Simulation summary

crystal & symmetry & system & method & result \\
\hline
ScHfRuFe & F$\bar{4}$3m & - & DFT-r2SCAN & wavenumber of the lowest-lying optical phonon at the Brillouin zone centre (negative if imaginary) 168.0 cm⁻¹ \\
LaYBi & Fmmm & - & DFT-PBEsol & volume 29.7 Å3/atom \\
AgS$_2$O$_6$Cl$_2$ & P$\bar{1}$ & - & r2SCAN+rVV10 & volume 19.0 Å3/atom \\
CdZnS$_2$ & Pna2$_1$ & 300 K & DFT-r2SCAN & median mean free path of heat-carrying phonons 220 nm; median group velocity of heat-carrying phonons 2.1 km s⁻¹; median lifetime of heat-carrying phonons 88 ps \\